Simulation summary

HSE06 run on CsRb2As2 [C2/m, no. 12] finished: sizes of the largest moments within atomic spheres (As) = 0.15 μB